First-principles data

According to DFT-r2SCAN, ordered Sr0.5Ca0.5GaSn (P6_3/mmc) has a distance to the convex hull of 0.0 meV atom⁻¹, a cohesive energy of the solid of 3.32 eV/atom, a N(EF) of 0.09 per eV per atom, a bare Sommerfeld coefficient of 0.66 mJ/(mol K²), a density of 5.19 g/cm3 and a ΔEf with SOC of -0.639 eV/atom.
At the a learned potential, harmonic, at constant volume, on a structure that the potential relaxed and DFT didn't level, Ca5Al9 (R-3m) (element: Al) shows a harmonic heat capacity at 298 K by a learned potential of 322 J/(mol K).
At the PBEsol+DMFT level, Ir3Co3Cr2 (Fmmm) shows a Sommerfeld coefficient γ of 55.304 mJ/(mol K²).
At the DFT-r2SCAN level, AgCu3 (P4/nmm) shows a distance to the convex hull of 57 meV atom⁻¹, a cohesive energy of the solid of 3.58 eV/atom, a N(EF) of 0.29 per eV per atom, a bare Sommerfeld coefficient of 2.76 mJ/(mol K²) and a density of 9.58 g/cm3.
At the DFT-r2SCAN level, VSb2 (vanadium diantimonide) (I4/mcm) shows a distance to the convex hull of 105 meV atom⁻¹, a cohesive energy of the solid of 3.34 eV/atom, a N(EF) of 0.46 per eV per atom, a bare Sommerfeld coefficient of 3.24 mJ/(mol K²), a density of 7.62 g/cm3 and a ΔEf with SOC of -0.085 eV/atom.
At the DFT-PBEsol level, RuIr2 (Immm) shows a lowest zone-center optical phonon frequency (negative if imaginary) of 132.2 cm⁻¹, an average linear CTE at 300 K of 6.211 10⁻⁶/K, a Grüneisen coefficient at a temperature of 300 K of 2.420, a CP(T = 300 K) of 73.74 J/(mol K) and a standard entropy at 298.15 K of 98.40 J/(mol K).
According to DFT-r2SCAN, Pt2Pd6Mg (P4_2/mnm) has a distance to the convex hull of 16 meV atom⁻¹, a cohesive energy of the solid of 4.44 eV/atom, a N(EF) of 1.10 per eV per atom, a bare Sommerfeld coefficient of 23.22 mJ/(mol K²), a density of 12.92 g/cm3 and a ΔEf with SOC of -0.252 eV/atom.
At the r2SCAN, harmonic level, IrNd2 (Pnma) shows an upper-to-lower edge frequency ratio of the lowest phonon band gap (r2SCAN, 1 if no gap) of 1, an E_ZPE (r2SCAN) of 17.2 meV atom⁻¹ and a r2SCAN phonon entropy Sph(298 K) of 142.5 J/(mol K).
According to r2SCAN+rVV10, C3H4CuN3S (P2_1/c) has an isochoric heat capacity CV at T = 50 K of 26 J/(mol K), an isochoric heat capacity CV at T = 100 K of 62 J/(mol K), an isochoric heat capacity CV at T = 200 K of 104 J/(mol K), an isochoric heat capacity CV at T = 298 K of 134 J/(mol K), an isochoric heat capacity CV at T = 600 K of 200 J/(mol K) and an isochoric heat capacity CV at T = 1000 K of 244 J/(mol K).
At the DFT-r2SCAN level, Ga6Cu3Y2 (P-62m) shows a distance to the convex hull of 57 meV atom⁻¹, a cohesive energy of the solid of 3.81 eV/atom, a N(EF) of 0.50 per eV per atom, a bare Sommerfeld coefficient of 13.1 mJ/(mol K²) and a density of 6.77 g/cm3.
According to DFT-r2SCAN, ZnMg2Se2S (Cmc2_1) has an isochoric heat capacity CV at T = 50 K of 39.6 J/(mol K), an isochoric heat capacity CV at T = 100 K of 82.8 J/(mol K), an isochoric heat capacity CV at T = 200 K of 124.2 J/(mol K), an isochoric heat capacity CV at T = 298 K of 136.8 J/(mol K), an isochoric heat capacity CV at T = 600 K of 146.4 J/(mol K) and an isochoric heat capacity CV at T = 1000 K of 148.2 J/(mol K).
At the r2SCAN+rVV10 level, LaSnSb3 (Pbcm) shows a distance to the convex hull of 101 meV atom⁻¹, a cohesive energy of the solid of 3.75 eV/atom, a N(EF) of 0.38 per eV per atom, a bare Sommerfeld coefficient of 4.50 mJ/(mol K²), a density of 7.05 g/cm3 and a ΔEf with SOC of -0.532 eV/atom.
According to PBEsol+DMFT, AlW6Mo (P4/mmm) has a Sommerfeld coefficient γ of 10.968 mJ/(mol K²).
At the r2SCAN, harmonic, at constant volume level, Bi2LaO4Cl (P4/mmm) shows a harmonic vibrational heat capacity at 298 K calculated with r2SCAN of 173.6 J/(mol K).
According to DFT-r2SCAN, SmBS3 (Pna2_1) has an isochoric heat capacity CV at T = 50 K of 26.5 J/(mol K), an isochoric heat capacity CV at T = 100 K of 58.0 J/(mol K), an isochoric heat capacity CV at T = 200 K of 88.0 J/(mol K), an isochoric heat capacity CV at T = 298 K of 102.0 J/(mol K), an isochoric heat capacity CV at T = 600 K of 117.0 J/(mol K) and an isochoric heat capacity CV at T = 1000 K of 121.5 J/(mol K).
According to DFT-r2SCAN, Sn3PtPd4La2 (P-4m2) has a distance to the convex hull of 80 meV atom⁻¹, a cohesive energy of the solid of 4.78 eV/atom, a N(EF) of 0.56 per eV per atom, a bare Sommerfeld coefficient of 13.1 mJ/(mol K²), a density of 9.50 g/cm3 and a ΔEf with SOC of -0.799 eV/atom.
At the DFT-r2SCAN level, Hf6FeIn2 (P-62m) shows a distance to the convex hull of 16 meV atom⁻¹, a cohesive energy of the solid of 5.48 eV/atom, a N(EF) of 0.85 per eV per atom, a bare Sommerfeld coefficient of 18.00 mJ/(mol K²), a density of 12 g/cm3 and a ΔEf with SOC of -0.192 eV/atom.
At the DFT-r2SCAN level, MgBiBaF7 (P2_1/c) shows a phonon contribution to the entropy (T = 50 K) of 34 J/(mol K), a phonon contribution to the entropy (T = 100 K) of 94 J/(mol K), a phonon contribution to the entropy (T = 200 K) of 203 J/(mol K), a phonon contribution to the entropy (T = 298 K) of 286 J/(mol K), a phonon contribution to the entropy (T = 600 K) of 449 J/(mol K) and a phonon contribution to the entropy (T = 1000 K) of 573 J/(mol K).
According to PBEsol+DMFT, a (110) thin film of CoVAs (ca. 8 Å thick, in the ordered crystal's own setting, outermost Co sites occupied by Ru) has a Sommerfeld coefficient γ of 8.127 mJ/(mol K²).
At the DFT-r2SCAN level, CdAuEu (Pnma) shows a distance to the convex hull of 0.0 meV atom⁻¹, a cohesive energy of the solid of 2.91 eV/atom, a N(EF) of 0.70 per eV per atom, a bare Sommerfeld coefficient of 4.92 mJ/(mol K²), a density of 10.3 g/cm3 and a ΔEf with SOC of -0.694 eV/atom.
At the r2SCAN+U+rVV10 level, AuMnI6 (C2/m) shows a distance to the convex hull of 93 meV atom⁻¹, a N(EF) of 0.47 per eV per atom, a bare Sommerfeld coefficient of 8.88 mJ/(mol K²), a density of 5.53 g/cm3 and a ΔEf with SOC of -0.249 eV/atom.
At the DFT-r2SCAN level, Al2Rh2NiCrTi2 (P-4m2) shows a distance to the convex hull of 26 meV atom⁻¹, a cohesive energy of the solid of 5.19 eV/atom, a N(EF) of 0.50 per eV per atom, a bare Sommerfeld coefficient of 9.52 mJ/(mol K²) and a density of 7.09 g/cm3.
According to r2SCAN+rVV10, Tl2PbHfS4 (C2/c) has a phonon contribution to the entropy (T = 50 K) of 73.6 J/(mol K), a phonon contribution to the entropy (T = 100 K) of 153.6 J/(mol K), a phonon contribution to the entropy (T = 200 K) of 265.6 J/(mol K), a phonon contribution to the entropy (T = 298 K) of 340.0 J/(mol K), a phonon contribution to the entropy (T = 600 K) of 475.2 J/(mol K) and a phonon contribution to the entropy (T = 1000 K) of 576.8 J/(mol K).
At the DFT-r2SCAN level, TiMnNa2S4 (P2/m) shows a distance to the convex hull of 8 meV atom⁻¹, a cohesive energy of the solid of 4.14 eV/atom, a N(EF) of 0.17 per eV per atom, a bare Sommerfeld coefficient of 3.28 mJ/(mol K²) and a density of 3.06 g/cm3.